1. hexagonal Cu2FeGaO4 (P-6m2): HSE06 unit-cell volume 179.3 Å³, number of atoms in the cell 16
2. monoclinic Bi4O11V2 (P21): r²SCAN unit-cell volume 574.9 Å³, number of atoms in the cell 34, volume per atom 16.91 Å³
3. tetragonal Au4Ni4Zr (I4/mmm): r²SCAN cell volume V (18 atoms) 265.9 Å³
4. tetragonal InN2Sc (P4/mmm): PBEsol volume of the unit cell 47.51 Å³, number of formula units Z 1
5. triclinic C5H6N2O5 (P-1): rVV10 unit cell volume 328.2 Å³, number of formula units Z 2
6. Mo3Pt2Cu3 (P-4m2): r²SCAN volume of the conventional unit cell 112.7 Å³, number of formula units Z 1
7. monoclinic C6H8As2O4S (P21/m): r²SCAN+D4 conventional cell volume (Z = 2) 575.6 Å³
8. PbZnTe2 (R-3m): PBEsol cell volume V (hexagonal axes) 331.3 Å³, number of formula units Z 3
9. beta-MgPd3 (Pm-3m): LDA unit cell volume (Z = 1) 57.77 Å³
10. Pb4GeTe5 (I4/mmm): HSE06 volume of the conventional unit cell (20 atoms) 662.8 Å³
11. YScCu2O4 (C2/m): r²SCAN volume of the unit cell (16 atoms) 225.8 Å³
12. orthorhombic Pb3SSe2 (Immm): PET-OMat-S (machine-learned potential) volume of the unit cell 348.5 Å³, number of atoms in the cell 12